When Na2CrCl4 in P21/c is calculated with r2SCAN+U, the band gap pressure coefficient is -85.5 meV/GPa, the computed volume deformation potential of the band gap aV is 2.26 eV, the computed volume deformation potential of the minimum direct band gap is 2.26 eV, the fractional change in magnetic moment per fractional change in volume is 0.07 and the bulk modulus is 26.5 GPa.
When PtAu2 in #164 is calculated with r²SCAN, the shear modulus μ is 36.5 GPa, the Young's modulus is 103 GPa, the Poisson ratio (ν) is 0.41, the density is 19.6 g/cc, the bulk modulus is 191 GPa and the A^U is 1.2.
When GdCuSi in P63/mmc is calculated with r²SCAN, the density is 7.20 g/cc.
We ran r²SCAN on Sb-121 Moessbauer spectrometry of Sr2PtSbO6 in #12 and found that its Sb Mössbauer isomer shift with respect to InSb is 7.14 mm/s, its eQV_zz(Sb) is 8.43 mm/s, its principal component of the electric field gradient at the antimony site is -19.2 ×10²¹ V/m² and its (Vxx − Vyy)/Vzz at the Sb site is 0.02.
We ran r²SCAN on zircon-type CeSiO4 and found that its specific heat cv at 298 K is 0.456 J/(g K).
When Ag3In2Sn2 in #107 ((001) plane strained biaxially by +2%) is calculated with PBEsol, the computed band gap is 0.00 eV.
We ran PBEsol on Se substituting for Sb (next to 3 Al, 1 In and 2 Sb) in In2AlSb3 in P1 (1 in 18) and found that its D(E) averaged from about 0.4 eV below to about 0.4 eV above EF is 0.394 states/eV per atom.
When Ag3Br5 in #2 is calculated with r2SCAN+rVV10, the E_hull is 63 meV atom⁻¹, the cohesive energy per atom is 2.40 eV atom⁻¹ and the density is 5.62 g/cc.